Computed values

r2SCAN meta-GGA gives Y2Pd6As3 (space group P-62m) a C11 of 179 GPa, a C12 of 112 GPa, a C13 of 96.7 GPa, a C33 of 166 GPa and a C44 of 36.6 GPa.